DFT results

Compound, Space group, Case, Theory, Remark, Result
cubic Al₂₀Cr₂Pr, Fd-3m, -, r2SCAN, -, bulk modulus K 91 GPa
rhombohedral La₄O₁₂Ti₃, R-3, under biaxial strain of +1.2% in the (11-20) plane, PBEsol, without LO-TO splitting, top zone-centre optical mode 735 cm⁻¹
orthorhombic Ca₃N₃Nb, Cmcm, 300 K, r2SCAN, -, cubic anharmonic force as a percentage of the harmonic force at classical thermal displacements 15; percentage contribution of four-phonon processes to the scattering of heat-carrying phonons 10; percentage of lattice thermal conductivity from wave-like tunnelling 5
trigonal La₂Pd₉Sn₄, P-3m1, -, r2SCAN, -, electric field gradient Vzz at La -5.86 ×10²¹ V/m²; EFG asymmetry parameter η at the La site 0.00; magnitude of the La quadrupole coupling constant 29.2 MHz; highest ν_NQR(La) 6.26 MHz
ScTiZr6, P-6m2, -, MACE-MPA-0 (machine-learned potential), -, mean atomic volume 22 A^3/atom
TmZn12, I4/mmm, -, r2SCAN, -, second-order elastic constant C11 202 GPa; second-order elastic constant C12 38.3 GPa; second-order elastic constant C13 60.2 GPa; second-order elastic constant C33 153 GPa; second-order elastic constant C44 65.4 GPa; second-order elastic constant C66 51.7 GPa
rhombohedral Fe₄GeSiV₂, R-3m, "double counting: fixed, bands: pbesol, kelvin: 600", "PBEsol+DMFT at 600 K with a fixed double counting, paramagnetic, with an assumed rate for phonons", with mostly assumed scattering, DMFT-calculated dc resistivity in the PM phase at 600 K 137 μΩ·cm; paramagnetic DMFT Seebeck coefficient at 600 K -37 uV/K
orthorhombic LaPdSn₂(001) surface, Cmcm, d_slab = 4.6 Å, optB88-vdW, -, average DOS within approximately ±0.2 eV of the Fermi level 0.932 states/eV per atom